ordered Cd0.25Zn0.75S (space group P-43m, #215), chromium on the zinc site by r²SCAN with HSE06 band edges (remark: further charges may be stable) -> zero phonon line (electron capture at charge +1) 1.79 eV, relaxation energy (electron capture at charge +1) 0.41 eV, mean phonon energy (electron capture at charge +1) 34 meV, lower bound on the Huang Rhys factor (electron capture at charge +1) 12.0, classical barrier to nonradiative capture (electron capture at charge +1) 1.18 eV, emission peak if radiative (electron capture at charge +1) 1.38 eV
MgO (space group Fm-3m), N on O's site next to N on O's site by PBE0 (remark: N_O–N_O(+4) may not be converged) -> binding energy (positive if they attract) (N_O(+1) + N_O(+3) → N_O–N_O(+4)) 3.78 eV